Computed values

## Gd-Co-In compound GdCoIn5 (space group P4/mmm)
r2SCAN results
conventional cell volume: 155.3 Å³
number of formula units Z: 1